Cr2F7 [No. 74]
functional: r²SCAN
volume of the conventional unit cell (36 atoms): 481.0 Å³

In2GaBN4 [Amm2]
functional: r2SCAN-L
volume of the conventional unit cell: 190.8 Å³
number of formula units Z: 2

Ca2Ga2In [No. 71]
functional: r2SCAN+SOC
volume of the conventional unit cell (10 atoms): 248.5 Å³

Ba2GaAl7 [No. 115]
functional: PBEsol
volume of the conventional unit cell: 227.6 Å³
number of formula units Z: 1
volume per atom: 22.76 Å³

FeCoPd6 [P4/mmm]
functional: r²SCAN
volume of the conventional unit cell: 114.6 Å³
number of atoms in the cell: 8
volume per atom: 14.33 Å³

Ca2ScP2F [No. 164]
functional: r²SCAN
volume of the conventional unit cell: 120.1 Å³
number of formula units Z: 1
volume per atom: 20.01 Å³

ScTiO2(BO3) [No. 9]
functional: r²SCAN
volume of the conventional unit cell (Z = 4): 325.1 Å³
volume per atom: 10.16 Å³

AgNi4Sn [F-43m]
functional: PBEsol
volume of the conventional unit cell (Z = 4): 310.8 Å³